Calculations on tetragonal Sr3In2F12 [P4/mbm, #127] with r2SCAN shifted to the HSE06 gap yield a n∞ of 1.52, an ε∞ of 2.31, a 589 nm refractive index of 1.53, a long-wavelength birefringence of 0.011, a Δn at 589 nm of 0.011 and an Abbe number (νd) of 93.
Calculations on monoclinic CoAsO4 [C2/m, #12] with r2SCAN+U+rVV10 shifted to the HSE06 gap yield a n∞ of 2.11, an ε∞ of 4.44, a 589 nm refractive index of 2.16, a long-wavelength birefringence of 0.357, a Δn at 589 nm of 0.394 and an Abbe number (νd) of 26.
With r2SCAN shifted to the HSE06 gap, we obtain for monoclinic NaCO2Br [C2/m, #12] a n∞ of 1.55, an ε∞ of 2.41, a 589 nm refractive index of 1.57, a long-wavelength birefringence of 0.192, a Δn at 589 nm of 0.198 and an Abbe number (νd) of 41.
Calculations on trigonal YbMgCdP2 [P3m1, #156] with r2SCAN shifted to the HSE06 gap yield a n∞ of 3.22, an ε∞ of 10.4, a 589 nm refractive index of 2.98, a long-wavelength birefringence of 0.280, a Δn at 589 nm of 0.506 and a direct absorption onset at α = 1 μm⁻¹ of 1.47 eV.
Calculations on BiInS3 [P21/m] with r2SCAN+rVV10 shifted to the HSE06 gap yield a n∞ of 3.02, an ε∞ of 9.09, a 589 nm refractive index of 3.46, a long-wavelength birefringence of 0.243, a Δn at 589 nm of 0.388 and a direct absorption onset at α = 1 μm⁻¹ of 2.35 eV.
Calculations on monoclinic Tl5InCl6 [C2/m, #12] with r2SCAN+rVV10 shifted to the HSE06 gap yield a n∞ of 2.13, an ε∞ of 4.52, a 589 nm refractive index of 2.25, a long-wavelength birefringence of 0.000, a Δn at 589 nm of 0.001 and a direct absorption onset at α = 1 μm⁻¹ of 2.70 eV.
Calculations on monoclinic Ag3UI2F6 [C2/m, #12] with r2SCAN+U shifted to the HSE06 gap yield a n∞ of 1.88, an ε∞ of 3.54, a 589 nm refractive index of 1.94, a long-wavelength birefringence of 0.130, a Δn at 589 nm of 0.146 and an Abbe number (νd) of 19.
Calculations on C12H14AgN7O3 [C2/c] with r2SCAN+rVV10 shifted to the HSE06 gap yield a n∞ of 1.82, an ε∞ of 3.33, a 589 nm refractive index of 1.89, a long-wavelength birefringence of 0.342, a Δn at 589 nm of 0.401 and an Abbe number (νd) of 16.
Calculations on cubic LaCu4In [F-43m, #216] with r2SCAN shifted to the HSE06 gap yield a n∞ of 6.53, an ε∞ of 42.7, a 589 nm refractive index of 3.64, a direct absorption onset at α = 1 μm⁻¹ of 0.65 eV, a calculated absorption onset energy minus bandgap of 0.32 eV and a direct absorption onset at α = 10 μm⁻¹ of 0.88 eV.
With r2SCAN+rVV10 shifted to the HSE06 gap, we obtain for Rb2NaZnCl5 [Cmc21] a n∞ of 1.63, an ε∞ of 2.65, a 589 nm refractive index of 1.65, a long-wavelength birefringence of 0.010, a Δn at 589 nm of 0.011 and an Abbe number (νd) of 47.
Calculations on cubic HfAuAl [F-43m, #216] with r2SCAN shifted to the HSE06 gap yield a n∞ of 4.17, an ε∞ of 17.4, a 589 nm refractive index of 5.02, a direct absorption onset at α = 1 μm⁻¹ of 1.14 eV, a calculated absorption onset energy minus bandgap of 0.20 eV and a direct absorption onset at α = 10 μm⁻¹ of 1.44 eV.
With r2SCAN shifted to the HSE06 gap + spin-orbit coupling, we obtain for orthorhombic Sr2CaBi2 [Ibam, #72] a n∞ of 3.14, an ε∞ of 9.83, a 589 nm refractive index of 3.59, a long-wavelength birefringence of 0.150, a Δn at 589 nm of 0.587 and a direct absorption onset at α = 1 μm⁻¹ of 0.98 eV.